According to r2SCAN meta-GGA, La₂Zn₃Ga₅ [Ibam] has a plasma energy ħω_p of 4.00 eV, a root-mean-square Fermi velocity of 7.13 ×10⁵ m/s, a ρ0 × λ of 24.0 ×10⁻¹⁶ Ω m², a min. plasma freq. of 3.35 eV, a ħω_p (max) of 4.56 eV and a resistivity × MFP along the best axis of 19.8 ×10⁻¹⁶ Ω m².
At the r2SCAN+rVV10 shifted to the HSE06 gap level, Cs2CeHoSe4 [P-3m1] (remark: 4f levels left out) shows a threshold energy for direct absorption of 1 per micrometer of 2.98 eV, a calculated optical absorption onset relative to Eg of 0.30 eV, a threshold energy for direct absorption of 10 per micrometer of 5.04 eV, a coefficient of direct absorption for 589 nm light of 0.00 per μm and an ideal solar conversion efficiency of a 0.5 micron thick PV cell without phonon-assisted absorption of 3.2 %.
At the r2SCAN meta-GGA level, the (100) surface of MoZn12 [Im-3] shows a γ_surf of 0.97 J/m^2.
At the r2SCAN meta-GGA level, the Mössbauer signal from 193Ir nuclei in Sr₂MnIr₄Ge₃ [P4̄m2] shows a mean isomer shift δ with respect to metallic iridium of 0.28 mm/s.
At the DFT (PBEsol) level, ordered W₁.₅Mo₁.₅Pt [P4̄m2] (biaxially strained by -2.4% in the (001) plane) shows a volume per atom of 15.0 Å³ per atom.
At the r2SCAN meta-GGA level, Rb₄IrF₁₀ [I4/m] shows a plasma energy ħω_p of 0.55 eV, a root-mean-square Fermi velocity of 0.55 ×10⁵ m/s, a ρ0 × λ of 132 ×10⁻¹⁶ Ω m², a min. plasma freq. of 0.16 eV, a ħω_p (max) of 0.92 eV and a resistivity × MFP along the best axis of 55.5 ×10⁻¹⁶ Ω m².
At the MN12-SX level, TaVSi₂As₂ [P4mm] shows a N(E) within ~0.2 eV of EF of 0.139 states/eV per atom.
At the r2SCAN with HSE06 band edges level, the point defect C(O) in rhombohedral yttrium oxyfluoride (remark: further charges may be stable) shows a no-phonon line energy for electron trapping by the defect in charge state +2 of 3.39 eV, a relaxation energy for electron capture in charge state +2 of 1.35 eV, a mean energy of the phonons coupled to electron capture by a center of charge +2 of 67 meV, a classical CC-diagram barrier to nonradiative electron trapping by a defect of charge +2 of 0.76 eV, an emission peak energy for radiative electron capture in charge state +2 of 2.03 eV and a photoluminescence linewidth at 300 K for recombination of a conduction-band electron with the defect in charge state +2 of 0.77 eV.